formula & symmetry & expt. & theory & d ln μ/d ln V of the magnetic moment μ & inverse volume compressibility [GPa] \\
\hline
C9Fe4La7 & #12 & - & r²SCAN & 3.56 & 92.1 \\
Ti6Rh2Al & C2/m & - & r²SCAN & 1.01 & 139 \\
Al3Ti4Zn & #123 & - & r²SCAN & 1.10 & 118 \\
2H-NbSe2 & - & bulk modulus = 41 GPa & r2SCAN+rVV10 & 0.96 & 36.2 \\
GaHf2V3 & #166 & - & r²SCAN & 4.00 & 114 \\
HfFe4Cu & F-43m & - & r²SCAN & 0.87 & 150 \\
Ti6SnBi & Amm2 & - & r²SCAN & 3.10 & 109 \\
Li3Sr3Ni4N4 & Immm & - & r²SCAN & 0.29 & 64.0 \\
LaGdO2 & R-3m & - & r²SCAN & -0.01 & 121 \\
Sr2Mn(BO3)2 & C2/m & - & r2SCAN+U & 0.03 & 103 \\
FeGe3Nb4 & #140 & - & r²SCAN & 0.83 & 181 \\
Fe11Si & #65 & - & r²SCAN & 0.69 & 174 \\
Ba2LaO9Ti3 & #65 & - & r2SCAN+U & 0.61 & 185 \\
CoGeRhZn & #216 & - & r²SCAN & 1.70 & 183 \\
MnNi5 & P-62m & - & r²SCAN & 0.68 & 191 \\
Ba3NiO9Sn2 & #164 & - & r2SCAN+U & 6.15 & 111 \\